Computed values

Compound, Space group, Theory, Calculated band gap in the photodiode [eV]
Cs2Cu2ZrSe4, C222, "HSE06, with r²SCAN's spin-orbit correction", 2.60
AlBiCl4Te, No. 82, "HSE06, with r²SCAN's spin-orbit correction", 1.49